DFT results

## monoclinic SiO₂ (C2, No. 5)
non-SCC DFTB (tight binding) results
unit cell volume (Z = 8): 388.9 Å³
volume per atom: 16.20 Å³